Calculated properties

compound  symmetry  case  method  remark  highest Γ-point phonon frequency [cm-1]
As2 K1 O1 Rb1 Sc2  I4mm, No. 107  -  SevenNet-l3i5 (machine-learned potential)  without LO-TO splitting  309
BaCaAu2Ag2  P-3m1  -  PET-OMAD-S (machine-learned potential)  without LO-TO splitting  176
Pb1 S1 Se3 Zn3  Cm, No. 8  in the HgZn3SSe3 lattice  PET-OMat-S (machine-learned potential)  without LO-TO splitting  313
Cu3 S2 Ta1 Te2  Cmm2, No. 35  -  DFT (r2SCAN)  without LO-TO splitting  409
Ti3MoN2  Imma  on the lattice of HfTi3N2  MACE-MPA-0 (machine-learned potential)  without LO-TO splitting  516
Ge2 S1 Se2 Te1  Cm, No. 8  -  rVV10  without LO-TO splitting  357
Cu1 O2 Tl1  R-3m, No. 166  -  DFT (r2SCAN)  without LO-TO splitting  610
Al1 As2 Ga2 P1  P3m1, No. 156  under biaxial strain of +1.5% in the (0001) plane  DFT (r2SCAN)  without LO-TO splitting  399
CaNiMnGe2  I-4m2  -  DFT (r2SCAN)  without LO-TO splitting  274
Cu1 Hf4 Zn1  P4/mmm, No. 123  -  hybrid DFT (HSE06)  without LO-TO splitting  173
In1 Ni1 Rh1 Sc1  F-43m, No. 216  -  DFT (r2SCAN)  without LO-TO splitting  237
TiMoPtNi  Pmmm  -  DFT (PBEsol)  without LO-TO splitting  302
ZrTaRu2  P4/mmm  -  rev-vdW-DF2  without LO-TO splitting  207
tetragonal PtS  -  -  optB86b-vdW  without LO-TO splitting  461
Ga5PAs3Sb  Imm2  -  GFN1-xTB (tight binding)  without LO-TO splitting  305
Na3 Sb1 Se4  I-42m, No. 121  -  DFT (r2SCAN)  without LO-TO splitting  251
LiVTe2  P63/mmc  -  PET-OMAD-S (machine-learned potential)  without LO-TO splitting  312
brushite CaHPO4·2H2O  -  -  r²SCAN+rVV10  without LO-TO splitting  3601
anti-K2NiF4-type Ba4Bi2O  -  -  r²SCAN+rVV10  has imaginary modes; without LO-TO splitting  202
chalcopyrite CuGaTe2  -  +3% axial strain along [100] at fixed cross-section  hybrid DFT (HSE06)  without LO-TO splitting  202
Ag1 In1 Zr2  Pmmm, No. 47  -  DFT (PBEsol)  without LO-TO splitting  212